r²SCAN predicts that RuO$_{2}$/Ge(001) has an interfacial energy γ of -1.10 J m⁻².
r2SCAN shifted to the HSE06 gap+SOC gives TlRb$_{2}$SbF$_{6}$ (R3) an E$_{onset}$ (direct absorption, α = 1/μm) of 5.06 eV, a calculated absorption edge offset above E$_{g}$ of 0.27 eV, an E$_{onset}$ (direct absorption, α = 10/μm) of 5.21 eV, an α at 589 nm (direct transitions only) of 0.00 per μm and an ideal PCE at 0.5 μm absorber thickness (direct transitions only) of 0.0 %.
r²SCAN predicts that Pd$_{9}$HfLa$_{2}$ (P4/mmm) has a ρλ along the worst axis of 28.5 ×10⁻¹⁶ Ω m².
r2SCAN shifted to the HSE06 gap gives YRbF$_{4}$ (Cmcm) an E$_{onset}$ (direct absorption, α = 1/μm) of 8.44 eV, a calculated absorption edge offset above E$_{g}$ of 0.12 eV, an E$_{onset}$ (direct absorption, α = 10/μm) of 10.03 eV, an α at 589 nm (direct transitions only) of 0.00 per μm and an ideal PCE at 0.5 μm absorber thickness (direct transitions only) of 0.0 %.
r²SCAN gives W$_{2}$BaP$_{2}$ (I4/mmm) a real part ε$_{1}$ of the complex permittivity for 633 nm light of 11 and an imaginary permittivity ε″ at 633 nm of 15.
MACE-MPA-0 (machine-learned potential) predicts that ordered Ru$_{2}$Si$_{0.5}$Ge$_{0.5}$ (Pmc2$_{1}$) (1/1 SL) has a compression modulus of 294 GPa.
HSE06 predicts that a Ta atom occupying a Nb lattice site (TaNb) (site 1 of 2) in NbHfN$_{2}$ (P$\bar{6}$m2) (substituted fraction x = 1/12) has a substitutional energy of 0.08 eV.
r²SCAN gives InZnCo$_{2}$ (Pmmm) a CIELAB lightness L* of 72, a CIE a* of -3, a b* value of -1 and a chroma in the CIE L*a*b* colour space of 3.
derived from AFQMC on cohesion (with the RPA's size correction) gives Ruddlesden–Popper Sn$_{2}$Ba$_{3}$O$_{7}$ a correlation part of the cohesive energy of 2.11 eV atom⁻¹.
r2SCAN+rVV10 gives Sn$_{3}$AsSe$_{6}$ (P2$_{1}$/m) a C11 of 37.5 GPa, a C12 of 25.4 GPa, a C13 of 25.8 GPa, a C22 of 77.2 GPa, a C23 of 24.2 GPa and a C33 of 37.7 GPa.
HSE06 predicts that BiNpF (C2/m) has a calculated E$_{gap}$ of 0.00 eV.
r2SCAN+rVV10 predicts that a-Si$_{0.12}$As$_{0.17}$Sb$_{0.27}$Se$_{0.44}$ (remark: a learned potential made the glass) has a specific mass of 4.64 g cm⁻³.
r²SCAN gives GaZnCo$_{4}$N$_{2}$ (P$\bar{6}$m2) an elastic stiffness coefficient c$_{33}$ of 387.0 GPa, an elastic stiffness coefficient c$_{44}$ of 83.87 GPa, a Poisson's ratio ν$_{H}$ in the Hill approximation of 0.307, an isotropic aggregate V$_{P}$ of 6.272 km/s, a v$_{t}$ (polycrystal) of 3.309 km/s and a θ$_{D}$ from the mean sound velocity of 510.6 K.
HSE06+D3 predicts that TiZrHfSe$_{6}$ (P312) has a V/N of 24.6 Å^3/atom.
BEEF-vdW predicts that PbCu$_{6}$Pt$_{2}$Sr$_{4}$As$_{7}$ (Cm) (middle pair) (remark: doubtful: it includes the strain energy of another functional's geometry) has a pair interaction energy (negative = attractive) of -0.106 eV.
r²SCAN predicts that Sr3Sc3Sb4 (C2/m) has a ΔH$_{f}$ of -1.10 eV atom⁻¹.
r²SCAN predicts that Ag$_{3}$La$_{2}$ (Fdd2) has a V/N of 25.7 Å^3/atom.
r²SCAN predicts that TlCa2Mo2ReO12 (C2/c) has a V/N of 14.4 Å^3/atom.
r²SCAN predicts that Be$_{2}$K$_{2}$Rb$_{4}$O$_{5}$ (C2/m) has a r2SCAN gap without SOC of 2.75 eV.
PBEsol gives CoFeMn$_{2}$ (C2/m) (2/2 SL) a ΔH$_{f}$ of 0.00 eV atom⁻¹.
r²SCAN predicts that a (0 1 1)-oriented surface of Au$_{2}$PdHf (Pmmn) has an E$_{surf}$ of 1.51 J m⁻².
PBEsol predicts that a (1 0 0)-oriented surface of CoRuCaSi$_{2}$ (I$\bar{4}$m2) (12.0 Å thick film) has an E$_{vac}$ − E$_{F}$ of 4.27 eV.
r²SCAN predicts that an interstitial C atom ($\mathrm{C_{i}}$) in CuPt$_{2}$ (Pnma) has a volume change on inserting one C atom of 8.9 Å3 and a change in total magnetization of the cell upon insertion of one C atom of 0.00 μB.
r2SCAN and r2SCAN+rVV10 predicts that Ag$_{3}$SbSe$_{2}$S$_{2}$ (C2) has a largest ω$_{LO}$ among the polar modes of 354 cm⁻¹.